First-principles data

Q: What does EAM (force field) give for PbPd2 (space group P63/mmc)?
A: The cell volume (6 atoms) is 117.1 Å³.

Q: What does PBEsol give for HfMgF6 (space group Fm-3m)?
A: The cell volume is 504.6 Å³, the number of atoms in the cell is 32 and the volume per atom is 15.77 Å³.

Task: estimate the PBEsol result for GaScMgO4 (space group R3m).
Answer: cell volume (hexagonal axes) 236.1 Å³ and number of formula units Z 3

Q: What does r2SCAN give for Sr2Pd6SiSb (space group C2/m)?
A: The cell volume is 431.6 Å³, the number of atoms in the cell is 20 and the volume per atom is 21.58 Å³.